Computed values

| Crystal | Symmetry | Theory | Remark | κph anisotropy ratio (max/min, 300 K, HSE06-BTE) | Lowest principal lattice thermal conductivity (LTC) at 300 K from an HSE06 phonon BTE calculation [W/m-K] | Average κL at 300 K (HSE06, BTE) [W/m-K] | Isotropically averaged κph for 50 nm grains at 300 K at the HSE06 level [W/m-K] |
|---|---|---|---|---|---|---|---|
| monoclinic ScV₂O₆ | Cm | Boltzmann equation in the hybrid HSE06 | without scattering by spins | 2.02 | 1.76 | 2.79 | 2.3 |